Simulation summary

Q: What does r²SCAN give for Mo4Rh2Ir3 (C2/m)?
A: The CIELAB lightness is 85, the a* is 1, the b* value is 1 and the CIELAB chroma C* is 1.

Q: What does r²SCAN give for Ir3In2Sn2 (C2/m)?
A: The spectral reflectance R(λ) at 450 nm is 45 %, the spectral reflectance R(λ) at 550 nm is 49 %, the spectral reflectance R(λ) at 633 nm is 53 % and the spectral reflectance R(λ) at 650 nm is 54 %.

Task: estimate the r²SCAN result for Y3NiAl3Ge2 (P-62m).
Answer: unsigned quadrupole coupling constant (QCC) of Ge 49.6 MHz and Ge NQR frequency ν_NQR (highest line) 8.27 MHz

Task: estimate the r²SCAN result for Ni3IrZn (P2_1/c).
Answer: absolute value of the spin moment μ_S at the Ir site (SOC included) 0.35 Bohr magnetons and total m_s (with SOC) 1.74 μB per formula unit

Task: estimate the r²SCAN result for Pd6AuIn2 (C2/m).
Answer: absorption cross section per unit volume of a small sphere in water from 400 to 700 nm 24 μm²/μm³ and absorption cross section per unit volume of a small sphere in water from 700 to 1350 nm 5.2 μm²/μm³

Q: What does r²SCAN give for the 99Ru Mössbauer parameters of La4RuCu3 (P4/mmm)?
A: The isomeric shift of ruthenium referred to Ru metal is -0.03 mm/s, the electric quadrupole interaction parameter eQV_zz for ruthenium is 0.12 mm/s, the EFG tensor eigenvalue V_zz for Ru is 1.59 ×10²¹ V/m² and the η_Q(Ru) is 0.00.

Q: What does r²SCAN give for NaSc3Ga4Hf2N10 (R3m)?
A: The average volume per atom is 11.8 Å^3/atom.

Task: estimate the r2SCAN with HSE06 band edges result for V_Al in K2LiAlP2 (Ibam) (Δμ at the growth limit of lowest defect ΔH_f) (remark: further charges may be stable).
Answer: defect formation energy E^f for a mid-gap Fermi level 2.18 eV

Q: What does r2SCAN+rVV10 give for Mg(0001) bonded to Al-terminated 211 MAX-structured V2AlC(0001)?
A: The reversible work per unit area to separate the interface into two free surfaces is 1.84 J/m^2, the work of adhesion (lesser of the work of separation and twice the metal surface energy) is 1.33 J/m^2, the angle of contact is 0 ° and the equilibrium interface separation d_eq is 2.47 Å.

Q: What does r2SCAN+U give for ScMo2O6 (P2_1)?
A: The maximum sphere-projected spin moment is 1.05 Bohr magnetons and the energy of the most stable non-altermagnetic spin configuration with respect to the most stable altermagnetic one is -8.9 meV per magnetic atom.

Task: estimate the r²SCAN result for Ga on Hf's site next to W on Hf's site in HfZrO4 (Pc) (an ordered alloy) (remark: some electrons of Ga_Hf–W_Hf(-4) may be the host's own; a level of Ga_Hf–W_Hf may be missing).
Answer: (-2/-4) defect level above the top of the valence band 4.24 eV

Q: What does HSE06+D3(BJ) give for Sb4Se3 (R-3m) (+2% uniaxial strain along [1-100])?
A: The calculated band gap is 0.00 eV.

Q: What does r²SCAN give for the (211) facet of spinel MgIn2S4?
A: The surface formation energy is 0.61 J/m^2.

Q: What does HSE06 give for NbRuAl (P-6m2)?
A: The calculated band gap is 0.00 eV.

Task: estimate the r2SCAN+rVV10 result for LaSnSb (Cmcm).
Answer: average Bader charge of La 1.37 e, average Bader charge of Sn -0.49 e and average Bader charge of Sb -0.88 e

Task: estimate the r²SCAN result for H migration by the interstitial mechanism in Mo (Im-3m) (bcc).
Answer: energy barrier for three-dimensional migration 0.18 eV

Q: What does r2SCAN with HSE06 band edges give for Sr4Hf3SnO12 (P-1)?
A: The p-type limit of E_F − E_V is 0.92 eV and the depth of the n-type pinning level below E_C is 1.46 eV.

Task: estimate the r²SCAN result for Fe on Ti's site in amorphous TiO2 (mean over sites, Fermi level at the valence band's top, against bcc Fe and ω-Ti) (remark: the same calculation in HSE06 failed its lab check; a learned potential made the glass).
Answer: defect formation energy E_f in the +1 charge state 5.57 eV, defect formation energy E_f in the 0 charge state 6.17 eV, defect formation energy E_f in the -1 charge state 7.21 eV, defect formation energy E_f in the -2 charge state 9.81 eV and defect formation energy E_f in the -3 charge state 12.84 eV

Q: What does PBEsol give for K2Cs2SSe (P4mm)?
A: The minimum optical phonon frequency ω_min at the Γ point (imaginary modes negative) is -41.55 cm^-1, the one-third of the trace of the high-frequency dielectric tensor is 3.988, the strong optical absorption onset E_onset at 10 μm⁻¹ is 2.997 eV, the R at 589 nm is 16.92 %, the index of refraction n for 589 nm light is 2.397 and the optical constant k at λ = 589 nm is 0.013.

Q: What does r2SCAN+rVV10 give for GaBS2 (P6_3mc)?
A: The sliding energy barrier is 1.33 meV/Å² and the interlayer sliding barrier (at the harder gap if there are two) is 1.33 meV/Å².

Q: What does r2SCAN + spin-orbit coupling give for electrons in CaMg2As2 (P-3m1)?
A: The thermoelectric power at 600 K and a carrier density of 1e+18 cm⁻³ is -640 μV/K, the thermoelectric power at 600 K and a carrier density of 1e+19 cm⁻³ is -442 μV/K, the thermoelectric power at 600 K and a carrier density of 1e+20 cm⁻³ is -247 μV/K and the thermoelectric power at 600 K and a carrier density of 1e+21 cm⁻³ is -80 μV/K.

Task: estimate the HISS result for ordered KGe0.5Sn0.5Bi (P3m1).
Answer: calculated band gap 0.20 eV

Task: estimate the r2SCAN shifted to the HSE06 gap result for soluble anhydrite (CaSO4) (P6_422).
Answer: n(E ⊥ c) at 589 nm 1.55 and index of refraction for c-polarized light (589 nm) 1.59
In the lab, it shows a refractive index of 1.5 (γ-anhydrite (soluble anhydrite, anhydrite III), hexagonal, at 589 nm, in the basal plane, varies with preparation) and a refractive index of 1.548 (γ, at 589 nm, along c).

Q: What does HSE06 give for BaAgScTe3 (P21/m)?
A: The calculated minimum direct band gap is 1.03 eV, the calculated SOC-corrected band gap is 0.77 eV and the calculated minimum direct band gap with spin-orbit coupling is 0.83 eV.

Q: What does r²SCAN give for dilute-limit Al incorporation in Hf2TiN2 (C2/m) (remark: it replaces Ti)?
A: The dissolution energy at saturation is 1.80 eV and the volume change is -2.3 Å³ per solute atom.

Q: What does r2SCAN+rVV10 and r2SCAN give for Tl2AgI3 (R-3)?
A: The Fröhlich coupling constant α for electrons is 2.71, the conduction-band polaron binding energy is 31 meV, the polaronic electron mass is 0.90 mₑ, the Fröhlich polaron coupling constant for holes is 3.72, the hole polaron stabilization energy is 43 meV and the hole polaron effective mass is 2.3 mₑ.

Task: estimate the r²SCAN result for BaRh3Ge2 (Imma).
Answer: formation energy from the elements -0.72 eV per atom

Q: What does r²SCAN give for Cd2ClF3 (Cmcm)?
A: The VB1–VB2 splitting is 0.00 eV.

Q: What does r²SCAN give for CaAu3Ga4 (P4/mmm)?
A: The Au 5d orbital occupancy per atom is 9.6, the mean energy of the filled gold 5d states measured from the Fermi level is -5.33 eV, the Ga 4s orbital occupancy per atom is 1.3, the mean energy of the filled gallium 4s states measured from the Fermi level is -6.30 eV, the Ga 4p orbital occupancy per atom is 2.2 and the mean energy of the filled gallium 4p states measured from the Fermi level is -3.80 eV.

Task: estimate the r2SCAN with HSE06 band edges result for S_N in Ca5Si2N6 (C2/m) (4i site at (0.36, 0, 0.07), under the growth conditions most favorable for the defect).
Answer: defect formation energy E^f for a mid-gap Fermi level 2.00 eV

Task: estimate the r2SCAN+rVV10 result for TiSbS3 (Pnma).
Answer: d_NN(Ti–S) 2.38 Å and d_NN(Sb–S) 2.51 Å

Q: What does r2SCAN+rVV10 give for Ia-3 Gd2O3(110) on F-43m GaP(110)?
A: The work per unit area to separate the interface into two free surfaces is 1.59 J/m^2, the smallest cross-interface atomic separation is 1.90 Å and the interface dipole is -2.87 eV.